Calculated properties

Compound, Space group, System, Functional, Remark, Result
ZrTi2O6, Cm, valence-band holes, HSE06 + SOC, -, Seebeck coefficient at 600 K and a carrier concentration of 1e+18 cm⁻³ 837 μV/K; Seebeck coefficient at 600 K and a carrier concentration of 1e+19 cm⁻³ 638 μV/K; Seebeck coefficient at 600 K and a carrier concentration of 1e+20 cm⁻³ 441 μV/K; Seebeck coefficient at 600 K and a carrier concentration of 1e+21 cm⁻³ 245 μV/K
La2Si2O7 glass, -, "Ta dopant on a La site (Ta_La), mean value for the sites sampled", HSE, this method missed its lab check; a learned potential made the glass, ε_vert(-1→0) − E_VBM 3.32 eV; vertical trap depth below the conduction band edge for q = -1 → 0 2.52 eV